First-principles data

Within r2SCAN meta-GGA, Sc5HfC4 (C2/m) is found to have a cell volume V of 310.8 Å³ and a number of atoms in the cell of 20.
Within SevenNet-0 (machine-learned potential), LiAg2TaSe4 (P-42m) is found to have a unit cell volume of 247.4 Å³ and a number of atoms in the cell of 8.
Within DFT (PBEsol), HfTa₃O₈ (Pmmm) is found to have a unit-cell volume of 142.7 Å³ and a number of atoms in the cell of 12.
Pd2SiGeS8 (P-1) was studied in SCAN+rVV10, where its cell volume V equals 227.1 Å³ and its number of formula units Z equals 1.
Within PET-OMat (a learned potential that was trained on PBE), at its own relaxed structure and not DFT's, TiBr4 (Pa-3) is found to have a cell volume (Z = 8) of 1900 Å³.
Within r²SCAN+rVV10, ScTiRe₄ (F-43m) is found to have a volume of the unit cell of 396.5 Å³ and a number of formula units Z of 4.
TiVC (P21/m) was studied in HSE06 hybrid DFT, where its unit cell volume equals 69.71 Å³ and its number of formula units Z equals 2.
Within r2SCAN meta-GGA, LiAgCuMg₄In₂AlS₁₀ (P2₁) is found to have a unit-cell volume (Z = 2) of 884.0 Å³ and a volume per atom of 22.10 Å³.
In₃AsSb₂ (Imm2) was studied in DFT (PBEsol), where its cell volume equals 385.1 Å³ and its number of formula units Z equals 2.
NiCu₅Zn (Cm) was studied in r2SCAN meta-GGA, where its unit-cell volume (14 atoms) equals 161.1 Å³ and its volume per atom equals 11.51 Å³.
Within MACE-MPA-0 (machine-learned potential), InSn₂ (I4/mmm) (remark: doubtful: it relaxed to a cell whose proportions differ from the given one's by over 8%) is found to have a volume of the conventional unit cell (6 atoms) of 165.6 Å³ and a volume per atom of 27.61 Å³.
RbAgO (I4/mmm) was studied in r2SCAN meta-GGA, where its unit cell volume (24 atoms) equals 584.9 Å³.
Within PET-OMat-S (machine-learned potential), hcp Tm (P63/mmc) is found to have a unit cell volume of 60.88 Å³ and a number of atoms in the cell of 2.
demicheleite-(Cl) (bismuth sulfochloride) was studied in r²SCAN+rVV10, where its cell volume (12 atoms) equals 290.8 Å³.
Within r²SCAN+rVV10, tin diselenide (Pca2₁) is found to have a unit cell volume (24 atoms) of 731.8 Å³.
Ti6AuSb (Pm-3) was studied in r2SCAN meta-GGA, where its unit cell volume equals 135.9 Å³ and its number of atoms in the cell equals 8.
Within HSE06 hybrid DFT, Sc2TeN (P4/mmm) is found to have a conventional cell volume of 75.26 Å³, a number of atoms in the cell of 4 and a volume per atom of 18.82 Å³.
Within HSE06 hybrid DFT, chalcopyrite GaAlAs₂ is found to have a cell volume V (16 atoms) of 367.1 Å³.
Within DFT-LDA, Cs₄H₂FBr (Pmmm) is found to have a conventional cell volume of 258.4 Å³ and a number of atoms in the cell of 8.
Within r2SCAN meta-GGA, La₃RhSe₂ (Immm) is found to have a unit cell volume (Z = 2) of 340.1 Å³.
Within DFT (PBEsol), RuAl₃ (P-6m2) is found to have a volume of the conventional unit cell of 60.33 Å³ and a number of atoms in the cell of 4.
In₂SnI₄ (C2/m) was studied in HSE06 hybrid DFT, where its volume of the conventional unit cell equals 651.7 Å³, its number of atoms in the cell equals 14 and its volume per atom equals 46.55 Å³.
Within DFT (PBEsol), NiBe₃Al₂ (Cmcm) is found to have a unit cell volume (Z = 4) of 247.7 Å³.
Within r2SCAN meta-GGA, CaRuGe₂ (P2₁/m) is found to have a cell volume of 158.2 Å³, a number of atoms in the cell of 8 and a volume per atom of 19.78 Å³.